Compound & Functional & Theoretical gap in the Hubbard-I limit, where it is zero or a 4f level sets it [eV] \\
\hline
huntite-type SmAl₃(BO₃)₄ & PBEsol with Hubbard-I f levels & 4.1 \\